Calculated properties

Au2Pd3Cr (Cmmm) | DFT (r2SCAN) | mean Bader charge on chromium atoms: 1.06 e | mean Bader charge on palladium atoms: -0.15 e | mean Bader charge on gold atoms: -0.30 e
AlGaCu2OSe3 (P1) | evGW0@r²SCAN | calculated minimum direct band gap: 0.948 eV
GaInPtCa (Cmc21) | DFT (r2SCAN) | ε″ (interband, 3 eV): 12 | ε″ (interband, 5 eV): 5.0
TlK2PO4 (Imm2), (001) biaxial strain, ε = -1.5% | DFT (PBEsol) | conduction-band effective mass: 1.06 mₑ